Calculated properties

## Zr(Se2O5)(SeO4) in #9
r²SCAN results
mean electron effective mass: 2.00 electron masses

## TiIrGa5 in #123
r²SCAN results
density of states within about 0.2 eV of the Fermi level: 0.428 states/eV per atom

## Zr3ScIn2Al2 in #107
HSE06 results
longitudinal speed of sound in a polycrystal: 5.380 km/s
transverse speed of sound in a polycrystal: 3.122 km/s
elastic Debye temperature: 376.8 K

## AlH4 in #162
r2SCAN+rVV10 results
electron mass (in the ab plane): 0.33 m_e

## Hf2MnFe3 in #166
r²SCAN results
log moment slope with log volume: 1.29
hydrostatic bulk modulus: 149 GPa

## NiTiVS4 in #8
r²SCAN results
field gradient Vzz (Ni): -2.66 ×10²¹ V/m²
field gradient's asymmetry (Ni): 0.88
quadrupole coupling size (Ni): 10.4 MHz
highest NQR line (Ni): 5.84 MHz
field gradient Vzz (Ti): -1.98 ×10²¹ V/m²
field gradient's asymmetry (Ti): 0.40

## cubic ZrC
LDA (VWN)+SOC results
density of states within about 0.2 eV of the Fermi level: 0.152 states/eV per atom
mean Fermi velocity: 5.365 10⁵ m/s

## AgSe2O5 in #15
r2SCAN+rVV10 results
bulk over shear modulus: 1.83
longitudinal sound speed: 3.12 km/s
transverse sound speed: 1.75 km/s
mean sound speed: 1.95 km/s
Debye temperature: 236 K
minimum lattice thermal conductivity: 0.61 W/(m K)

## Gd3ReO7 in #63
r²SCAN results
distance to the next valence band of its spin: 0.01 eV

## AuInS in P21/c, S vacancy
HSE06 results
remark: further charges may be stable
transition level above valence band (+2/0): 0.73 eV
transition level below conduction band (+2/0): 0.66 eV

## BaZnAsF in P4/nmm, As on F's site
r2SCAN with HSE06 band edges results
unpaired electrons (charge +1): 1
unpaired electrons (charge 0): 0.00

## AgCu2TaS4 in #111
r²SCAN results
remark: signs depend on the cell's orientation
ions' part of the Pockels coefficient (r63): -0.11 pm/V
ions' part of the Pockels coefficient (r41): -0.37 pm/V